Simulation summary

r2SCAN+rVV10 run on melt-quenched amorphous Al-doped ZnO (20 cation % Al) (remark: a learned potential made the glass) finished: Cahill-Pohl minimum thermal conductivity at 300 K = 1.0 W/(m K), Cahill-Pohl minimum thermal conductivity at high temperature = 1.1 W/(m K), longitudinal speed of sound = 5.49 km/s, transverse speed of sound = 2.66 km/s
r2SCAN+rVV10 run on melt-quenched amorphous IGO (Ga:In = 95:5) (remark: a learned potential made the glass) finished: Cahill-Pohl minimum thermal conductivity at 300 K = 1.1 W/(m K), Cahill-Pohl minimum thermal conductivity at high temperature = 1.2 W/(m K), longitudinal speed of sound = 5.65 km/s, transverse speed of sound = 2.95 km/s